1. Sc3GaO6 (R-3): SevenNet-0 (machine-learned potential) unit cell volume (hexagonal axes, Z = 6) 687.1 Å³, volume per atom 11.45 Å³
2. GaAlN2 (P-6m2): r²SCAN conventional cell volume 41.82 Å³, number of formula units Z 1
3. TaAgAl (I4mm): HSE cell volume V 99.98 Å³, number of atoms in the cell 6
4. BP (Fmm2): GFN1-xTB (tight binding) unit cell volume 128.4 Å³, number of formula units Z 4, volume per atom 16.05 Å³
5. Ru3Rh4Co (Amm2): GGA-PBEsol unit-cell volume 209.7 Å³, number of atoms in the cell 16
6. B2 RuV (Pm-3m): CHGNet 0.3.0 (machine-learned potential) unit cell volume (Z = 1) 27.35 Å³, volume per atom 13.68 Å³
7. MgHfAu4Zn2 (P4/mmm): r²SCAN+SOC volume of the conventional unit cell (8 atoms) 135.8 Å³, volume per atom 16.98 Å³
8. BaPt (P63/mmc): r²SCAN+rVV10 cell volume V 119.5 Å³, number of atoms in the cell 4
9. BaPr2MnS5 (I4/mcm): r²SCAN conventional cell volume (36 atoms) 875.2 Å³
10. RuPt (P4/mmm): LDA unit-cell volume (Z = 1) 27.76 Å³
11. ordered Zn0.25Cd0.25Hg0.5S (I-4): GGA-PBEsol unit-cell volume 375.6 Å³, number of atoms in the cell 16
12. SnSb2Te (R3m): r²SCAN+rVV10 unit cell volume (hexagonal axes) 380.8 Å³, number of atoms in the cell 12
13. YScSi2O7 (C2): GGA-PBEsol conventional cell volume 266.8 Å³, number of atoms in the cell 22
14. KScSe2 (R-3m): GGA-PBEsol cell volume V (hexagonal axes, Z = 3) 303.2 Å³
15. MnHgCl2 (C2/m): SevenNet-0 (machine-learned potential) (remark: doubtful: it relaxed to a cell whose proportions differ from the given one's by over 8%) unit cell volume (8 atoms) 248.2 Å³
16. CaAgAl3 (I4mm): PET-MAD-S 1.6 (machine-learned potential) unit cell volume 205.2 Å³, number of atoms in the cell 10, volume per atom 20.52 Å³
17. rutile iridium oxide: GGA-PBEsol cell volume 63.06 Å³, number of atoms in the cell 6
18. MgCd2Hg2S5 (I-4m2): HSE unit cell volume 501.5 Å³, number of formula units Z 2, volume per atom 25.07 Å³
19. molybdenum ferrite (Fe2MoO4) (P4122): HSE conventional cell volume (Z = 4) 313.0 Å³, volume per atom 11.18 Å³
20. AuInZr2O6 (Pmm2): GGA-PBEsol unit cell volume 134.1 Å³, number of formula units Z 1
21. LiAgF2 (R-3m): LDA volume of the conventional unit cell (hexagonal axes, 12 atoms) 133.3 Å³
22. LiFe3Ni12 (Im-3m): r²SCAN cell volume V 344.0 Å³, number of formula units Z 2
23. CuSc2O (R3m): SevenNet-0 (machine-learned potential) unit cell volume (hexagonal axes, Z = 3) 167.2 Å³, volume per atom 13.93 Å³
24. NaOsSn4 (I4/mcm): r²SCAN unit cell volume 545.0 Å³, number of atoms in the cell 24